Simulation summary

## Cd2Cu4Ge2SSeTe6 in Cm, no. 8
HSE06 results
unit cell volume (32 atoms): 861.4 Å³

## NbTe in P-6m2
LDA results
unit cell volume (2 atoms): 41.35 Å³
volume per atom: 20.67 Å³

## Ge2SiO6 in Ibam
r2SCAN results
unit cell volume: 541.4 Å³
number of atoms in the cell: 36
volume per atom: 15.04 Å³

## PbS3Ti in Pm-3m, no. 221
revPBE results
unit cell volume (5 atoms): 111.9 Å³
volume per atom: 22.38 Å³

## beta-iron monoboride in Pnma, no. 62
SevenNet-l3i5 (machine-learned potential) results
unit cell volume: 63.96 Å³
number of atoms in the cell: 8
volume per atom: 7.995 Å³

## WSi2 (tungsten silicide) in Fm-3m, no. 225
PET-OMat-S (machine-learned potential) results
unit cell volume: 205.4 Å³
number of atoms in the cell: 12

## BaCl4Zn in Pbcn, no. 60
r2SCAN+rVV10 results
unit cell volume (Z = 4): 669.6 Å³

## BS (boron monosulfide) in Fm-3m, no. 225
r2SCAN+rVV10 results
unit cell volume: 84.71 Å³
number of formula units Z: 4

## NH4CdCl3-type rubidium tin triiodide
r2SCAN+rVV10 results
unit cell volume (Z = 4): 859.8 Å³

## Ba4Cu3ReO12 in R-3m
r2SCAN results
unit cell volume (hexagonal axes, 60 atoms): 801.0 Å³
volume per atom: 13.35 Å³

## LiNbOsSn in F-43m, no. 216
PBEsol results
unit cell volume: 249.2 Å³
number of atoms in the cell: 16
volume per atom: 15.57 Å³

## MnN2Na in I-42d, no. 122
r2SCAN results
unit cell volume (Z = 4): 203.7 Å³

## Cs2CmNb2O7 in Cmcm, no. 63
r2SCAN results
unit cell volume (48 atoms): 776.2 Å³

## MgOSc2Zr in P4/mmm, no. 123
SOGGA11 results
unit cell volume: 92.23 Å³
number of formula units Z: 1

## As2Au2SSe in Pc, no. 7
r2SCAN+D3(BJ) results
unit cell volume: 270.8 Å³
number of formula units Z: 2

## Mn3S4 in I41/amd, no. 141
r2SCAN results
unit cell volume (Z = 4): 532.3 Å³

## Y2Si2O7 in P21/m
r2SCAN+D3(BJ)-ATM results
unit cell volume (22 atoms): 280.5 Å³

## Al2GaN3 in Cm, no. 8
MACE-MPA-0 (machine-learned potential) results
unit cell volume: 264.5 Å³
number of atoms in the cell: 24

## NiCoO2 in R-3m
optB88-vdW results
unit cell volume (hexagonal axes): 116.0 Å³
number of atoms in the cell: 12
volume per atom: 9.670 Å³

## phenacite-type trigermanium tetranitride
HSE06 results
unit cell volume (14 atoms): 172.1 Å³
volume per atom: 12.29 Å³

## HfIn5Rh in P4/mmm, no. 123
r2SCAN results
unit cell volume: 151.0 Å³
number of atoms in the cell: 7
volume per atom: 21.57 Å³

## NbRu8 in I4/mmm
PET-MAD-S 1.6 (machine-learned potential) results
unit cell volume (18 atoms): 253.2 Å³

## MnO6RuV2 in R3, no. 146
PET-OMat-S (machine-learned potential) results
unit cell volume (hexagonal axes): 328.7 Å³
number of formula units Z: 3

## L10 titanium monoaluminide
LDA results
unit cell volume: 30.63 Å³
number of atoms in the cell: 2